First-principles data

Ba<sub>2</sub>NpTaO<sub>6</sub> (space group C2/m, no. 12)
functional: r2SCAN+U
number of electrons in occupied 5d states per Ta atom: 2.4
occupied Ta 5d band center relative to the valence band maximum: -6.12 eV
number of electrons in occupied 2p states per O atom: 5.0
occupied O 2p band center relative to the valence band maximum: -4.71 eV

Y<sub>2</sub>Rh<sub>3</sub>Zn (space group P6<sub>3</sub>/mmc, no. 194)
functional: r2SCAN
number of electrons in occupied 4d states per Y atom: 2.1
centroid of the occupied Y 4d PDOS (E<sub>F</sub> = 0): -2.22 eV
number of electrons in occupied 4d states per Rh atom: 8.4
centroid of the occupied Rh 4d PDOS (E<sub>F</sub> = 0): -2.21 eV
number of electrons in occupied 3d states per Zn atom: 9.9
centroid of the occupied Zn 3d PDOS (E<sub>F</sub> = 0): -7.06 eV

FeCoGa<sub>2</sub> (space group I4/mmm, no. 139)
functional: r2SCAN
number of electrons in occupied 4p states per Ga atom: 2.4
centroid of the occupied Ga 4p PDOS (E<sub>F</sub> = 0): -4.69 eV

Zr3Co3Ge3H2 (space group P-62m)
functional: r2SCAN
number of electrons in occupied 4p states per Ge atom: 3.0
centroid of the occupied Ge 4p PDOS (E<sub>F</sub> = 0): -3.62 eV
number of electrons in occupied 1s states per H atom: 1.1
centroid of the occupied H 1s PDOS (E<sub>F</sub> = 0): -7.42 eV

Hf<sub>6</sub>RuBi<sub>2</sub> (space group P-62m, no. 189)
functional: r2SCAN
number of electrons in occupied 6p states per Bi atom: 3.6
centroid of the occupied Bi 6p PDOS (E<sub>F</sub> = 0): -3.85 eV

Fe<sub>5</sub>Sn(PO<sub>4</sub>)<sub>6</sub> (space group R3, no. 146)
functional: r2SCAN+U
number of electrons in occupied 3p states per P atom: 1.0
occupied P 3p band center relative to the valence band maximum: -6.25 eV
number of electrons in occupied 2p states per O atom: 5.1
occupied O 2p band center relative to the valence band maximum: -4.04 eV

BaYB12 (space group P4/mmm)
functional: r2SCAN
number of electrons in occupied 5p states per Ba atom: 5.9
centroid of the occupied Ba 5p PDOS (E<sub>F</sub> = 0): -13.16 eV
number of electrons in occupied 4d states per Y atom: 1.6
centroid of the occupied Y 4d PDOS (E<sub>F</sub> = 0): -4.35 eV
number of electrons in occupied 2p states per B atom: 2.5
centroid of the occupied B 2p PDOS (E<sub>F</sub> = 0): -5.55 eV

Bi<sub>2</sub>MgHfO<sub>6</sub> (space group P2<sub>1</sub>/c, no. 14)
functional: r2SCAN
number of electrons in occupied 6s states per Bi atom: 1.8
occupied Bi 6s band center relative to the valence band maximum: -8.10 eV
number of electrons in occupied 6p states per Bi atom: 1.3
occupied Bi 6p band center relative to the valence band maximum: -3.84 eV
number of electrons in occupied 5d states per Hf atom: 1.7
occupied Hf 5d band center relative to the valence band maximum: -3.65 eV

HfZrPdAg (space group P4mm)
functional: r2SCAN
number of electrons in occupied 4d states per Ag atom: 9.7
centroid of the occupied Ag 4d PDOS (E<sub>F</sub> = 0): -5.37 eV

Zr4W2Al3C3 (space group C2/c)
functional: r2SCAN
number of electrons in occupied 4d states per Zr atom: 3.0
centroid of the occupied Zr 4d PDOS (E<sub>F</sub> = 0): -2.95 eV
number of electrons in occupied 5d states per W atom: 4.8
centroid of the occupied W 5d PDOS (E<sub>F</sub> = 0): -3.30 eV
number of electrons in occupied 3p states per Al atom: 2.2
centroid of the occupied Al 3p PDOS (E<sub>F</sub> = 0): -2.97 eV

Hf<sub>4</sub>InAlC<sub>2</sub> (space group P-6m2, no. 187)
functional: r2SCAN
number of electrons in occupied 5d states per Hf atom: 2.9
centroid of the occupied Hf 5d PDOS (E<sub>F</sub> = 0): -2.71 eV
number of electrons in occupied 5s states per In atom: 1.1
centroid of the occupied In 5s PDOS (E<sub>F</sub> = 0): -5.46 eV
number of electrons in occupied 5p states per In atom: 2.3
centroid of the occupied In 5p PDOS (E<sub>F</sub> = 0): -2.63 eV

Cs<sub>5</sub>As<sub>2</sub>Br<sub>2</sub> (space group Cmce, no. 64)
functional: r2SCAN+rVV10
number of electrons in occupied 4p states per Br atom: 5.8
occupied Br 4p band center relative to the valence band maximum: -4.21 eV